DFT results

MoTaW2 (P4/mmm) by PBE => near-Fermi-level density of states (DOS, window half-width ≈ 0.2 eV) 0.385 states/eV per atom, Fermi-surface average of v$_F$ 7.645 10⁵ m/s, G$_{VRH}$ 118.8 GPa, Young's modulus E in the Hill approximation 310.0 GPa, single-crystal elastic constant C11 418.5 GPa, single-crystal elastic constant C12 205.6 GPa
SrSn$_2$Sb$_2$ (P$\bar{3}$m1) by PBE => near-Fermi-level density of states (DOS, window half-width ≈ 0.2 eV) 0.519 states/eV per atom